Compound  Symmetry  System  Functional  Δμ_tot [Bohr magnetons]
SrGa2S4  Cccm, no. 66  neutral vacant strontium site, Sr-rich  r²SCAN  0.0
SrTeO3  P21/c  neutral Te vacancy, Te-rich  r²SCAN  0.0